Simulation summary

Task: estimate the r²SCAN+rVV10 result for TeSe2 (C2) (at 600 K).
Answer: median speed (heat carriers along the worst direction) 0.98 km/s and median lifetime (heat carriers along the worst direction) 4.5 ps

Task: estimate the r²SCAN result for Al3AuLa2Pd4 (P-4m2).
Answer: interband ε2 (3 eV) 7.8 and interband ε2 (5 eV) 6.2

Task: estimate the r²SCAN result for O6Sr2TiZr (P4mm).
Answer: electron effective mass 0.78 m_e

Q: What does HSE06 give for F5GaGe (Immm)?
A: The electronic permittivity is 2.54, the refractive index is 1.59, the birefringence is 0.062, the reflectance below the gap is 0.052 and the electronic polarisability is 8.01 Å³ per formula unit.

Task: estimate the r²SCAN result for a small hole polaron in yttrium monoaluminate (Pnma).
Answer: trapping energy 0.49 eV, level above valence band 1.50 eV, distortion energy 1.01 eV and hopping barrier 0.04 eV

Q: What does HSE06 give for strontium metatantalate (P4/m)?
A: The formation energy is -3.08 eV/atom.

Q: What does r²SCAN+rVV10 give for Nd2HoIn3Te6 (C2/m)?
A: The volume is 34.2 Å³/atom.

Q: What does r²SCAN give for CrSSb (P213)?
A: The rms displacement along one axis at 298 K (Cr) is 0.074 Å, the rms displacement along one axis at 298 K (Sb) is 0.076 Å and the rms displacement along one axis at 298 K (S) is 0.079 Å.